Computed values

formula, symmetry, case, method, remark, result
β-NaGaO2, -, "Cl atom occupying an O lattice site, site 4a at 0.11 0.16 0.44, in the growth that favours it most", r²SCAN with HSE06 band edges, -, "formation energy (charge +1, Fermi level at VBM) -1.47 eV; formation energy (charge 0, Fermi level at VBM) 3.06 eV; formation energy (charge -1, Fermi level at VBM) 7.89 eV"
Pd3AuBi2Sb6, "R-3, #148", -, r2SCAN meta-GGA, "metallic, and in good metals electrons carry most of the heat", B/G 2.60; longitudinal elastic wave velocity (vl) 3.75 km/s; shear wave velocity 1.89 km/s; average acoustic velocity 2.12 km/s; Debye temperature (ΘD) 218 K; minimal lattice thermal conductivity (k_min) 0.50 W m⁻¹ K⁻¹
rosiaite-type SrSb2O6, -, (10-11) surface plane, r2SCAN meta-GGA, -, surface formation energy 0.99 J m⁻²
BaTiTeO6, "P-31c, #163", -, r2SCAN meta-GGA, without LO-TO splitting, highest optical phonon frequency at Γ 704 cm⁻¹
ScMgPt2Al2, "P-3m1, #164", -, r2SCAN meta-GGA, -, theoretical band gap 0.00 eV
Pd4AuAgSn4, Pm, -, r2SCAN meta-GGA, -, incompressibility 114 GPa
K4Li4TeSe3, "Pm, #6", -, PET-OMAD-S (machine-learned potential), -, VRH shear modulus G 14.76 GPa; aggregate Young's modulus Y (VRH) 36.45 GPa; Γ-point frequency of the computational cell's topmost phonon branch 322.0 cm⁻¹; formation energy referenced to the Pnma phases of KLiTe and KLiSe 8.923 meV/atom; Poisson's ratio from the Hill-averaged bulk and shear moduli 0.235; longitudinal acoustic velocity (polycrystalline average) 3.694 km/s
V5Fe4P4, "I4/m, #87", -, r2SCAN meta-GGA, -, modulus of elasticity in shear 102 GPa; Young's modulus of elasticity 260 GPa; Poisson's ratio 0.28; mass per unit volume 6.32 g/cm^3; modulus of hydrostatic compression 193 GPa; Ranganathan–Ostoja-Starzewski anisotropy index 0.38
Sr2AuSi, P21/m, -, r2SCAN meta-GGA, -, principal component of the electric field gradient at the silicon site 1.75 ×10²¹ V/m²; EFG asymmetry parameter η at the Si site 0.99
monolayer PtSe2 on ZrC(100), -, -, r²SCAN+rVV10 with HSE06 band edges, "this method failed a lab check: a barrier's change between two contacts, against spectra", Schottky barrier Φn 0.439 eV; Schottky barrier Φp 1.30 eV
CaO3, "Aea2, #41", +1.5% biaxial strain in the (001) plane, HSE06 hybrid DFT, -, theoretical band gap 4.63 eV
GeSbTe3, R-3, -, r²SCAN+rVV10, -, C11 64.6 GPa; C12 20.1 GPa; C13 13.2 GPa; C33 27.3 GPa; C44 12.1 GPa; C14 -0.1 GPa